Compound  Symmetry  Method  Remark  Result
Ni$_2$PdIn$_3$ intermetallic  Cmmm, #65  PBEsol  -  cell volume (12 atoms) 213.7 Å³
rock-salt CdS  Fm-3m  PET-MAD-S 1.6 (machine-learned potential)  -  cell volume (Z = 4) 161.6 Å³
Te$_2$S$_5$  P2/c, #13  r2SCAN+rVV10  -  cell volume 1190 Å³; number of atoms in the cell 42; volume per atom 28.34 Å³
sodium iron oxide (Na$_2$Fe$_5$O$_8$)  P1, #1  r²SCAN  -  cell volume 201.6 Å³; number of atoms in the cell 15
PbSb$_2$O$_6$  P-31m, #162  r²SCAN  -  cell volume (9 atoms) 132.9 Å³
AgCu$_8$ intermetallic  R-3, #148  r2SCAN+D4  -  cell volume (hexagonal axes) 323.0 Å³; number of atoms in the cell 27
Cs4Ge(P2Se6)2  Pca21  HSE06+D3  -  cell volume 2554 Å³; number of formula units Z 4; volume per atom 30.40 Å³
fluorite-type AuIn$_2$  -  HSE06  -  cell volume 285.9 Å³; number of formula units Z 4; volume per atom 23.82 Å³
InGaAl2P4  Cm  MACE-MPA-0 (machine-learned potential)  -  cell volume 355.0 Å³; number of atoms in the cell 16
potassium gold antimonide (K$_2$AuSb)  Cmcm, #63  r2SCAN+rVV10  -  cell volume (16 atoms) 525.8 Å³
bismuth gallium aluminum selenide (BiGa$_2$AlSe$_6$)  C2/c, #15  r2SCAN+rVV10  -  cell volume (Z = 4) 1140 Å³
Hf$_2$Ta$_3$Rh intermetallic  R-3m, #166  r²SCAN  -  cell volume (hexagonal axes, Z = 3) 341.1 Å³; volume per atom 18.95 Å³
HfZrCS  R3m, #160  HSEsol+SOC  -  cell volume (hexagonal axes) 176.5 Å³; number of atoms in the cell 12; volume per atom 14.71 Å³
Fe$_4$Ni intermetallic  Fmmm, #69  EAM (force field)  -  cell volume (Z = 4) 229.2 Å³; volume per atom 11.46 Å³
K6Zn3O  C2/m  MACE-MPA-0 (machine-learned potential)  -  cell volume 764.3 Å³; number of atoms in the cell 20
ordered Mg$_{1.5}$Zn$_{3.5}$Al  R-3m, #166  r²SCAN  -  cell volume (hexagonal axes, 36 atoms) 589.3 Å³
tungsten molybdenum gallium silicide (WMo$_2$GaSi$_5$)  C2, #5  r²SCAN  -  cell volume 245.0 Å³; number of atoms in the cell 18; volume per atom 13.61 Å³
Mg2Hg2SeTe3  R3m  r²SCAN  -  cell volume (hexagonal axes) 791.2 Å³; number of formula units Z 3; volume per atom 32.97 Å³
Fe5NiO8  R-3m  MACE-MPA-0 (machine-learned potential)  not the ground state  cell volume (hexagonal axes) 471.6 Å³; number of formula units Z 3
BaMgC$_2$N$_4$  R-3m, #166  PBEsol  -  cell volume (hexagonal axes, Z = 3) 360.8 Å³
CsRbK2OCl2  I4mm  r2SCAN+rVV10  -  cell volume (14 atoms) 435.8 Å³
vanadium palladium mercury sulfide (V$_2$PdHgS$_4$)  P312, #149  PET-MAD-S 1.6 (machine-learned potential)  -  cell volume (24 atoms) 408.1 Å³
Y$_2$Ir$_2$Ga intermetallic  Immm, #71  vdW-DF3-opt1  -  cell volume (10 atoms) 197.3 Å³
lanthanum tantalum platinum silicide (La$_2$TaPt$_4$Si$_3$)  P-4m2, #115  HSE06  -  cell volume (Z = 1) 188.3 Å³